Q: What does G0W0 from r2SCAN, before the exciton give for Ca3AlTi2Si3O14F (P-1)?
A: The computed Eg (G0W0, no excitonic correction) is 5.62 eV.